Calculated properties

At the WC level, Ag2Mn2AsS6 (C2/c) (remark: doubtful: the cells may differ in a second way, such as a distortion that only some of them made, so their differences needn't come from the stated change; another spin order may be lower) shows a net moment per formula unit of 4.59 μB.
At the DFT-r2SCAN level, Ti4RhN3 (I4mm) shows a net moment per formula unit of 0.00 μB.
At the DFT-r2SCAN level, PdCoNiAgO4 (P2/m) shows a net moment per formula unit of 0.00 μB.
At the DFT-PBEsol level, Al4NiGdGe2 (R-3m) (remark: other calculations of this phase find no net moment) shows a net moment per formula unit of 6.97 μB.
At the DFT-r2SCAN level, ScGa (Cmcm) (remark: the magnetic order is undecided) shows a net moment per formula unit of 0.19 μB.
At the DFT-r2SCAN level, HfSr2GeO6 (Fm-3m) shows a net moment per formula unit of 0.00 μB.
At the DFT-r2SCAN level, AlFeRh2 (P4/mmm) shows a net moment per formula unit of 4.47 μB.
According to DFT-r2SCAN, Pb12IrBa4 (Im-3m) has a net moment per formula unit of 0.00 μB.
According to r2SCAN+rVV10, GaCsB2O5 (Fdd2) has a net moment per formula unit of 0.00 μB.
According to DFT-HSE06, TaInO2F4 (P21/c) has a net moment per formula unit of 0.00 μB.
According to PBE+U, V2BiKO7 (Pmc21) has a net moment per formula unit of 0.00 μB.
According to DFT-PBEsol, Zn4Mn3Re (P4/mmm) (remark: another spin order may be lower) has a net moment per formula unit of 9.62 μB.
At the DFT-HSE06 level, In2Au15Cu2Nb (C2/m) shows a net moment per formula unit of 0.33 μB.
According to DFT-r2SCAN, OsCsO3N (C2/m) has a net moment per formula unit of 0.00 μB.
At the DFT-r2SCAN level, PdUSb2 (P4/nmm) shows a net moment per formula unit of 0.00 μB.
According to DFT-r2SCAN, InCu3Pd4 (Im-3m) has a net moment per formula unit of 0.00 μB.